Calculated properties

When Cu2ZnSnS4 (space group Pmn2_1) is calculated with HSE06 hybrid DFT, the computed smallest valence-to-conduction band separation at the same k-point is 1.34 eV, the computed fundamental gap including spin–orbit effects is 1.34 eV, the crystallographic density D_x is 4.51 g/cm³ and the ΔE vs. competing phases is 7 meV per atom. Measurements on Cu2ZnSnS4 (kesterite, I-4) find a density of 4.56 g/cm³.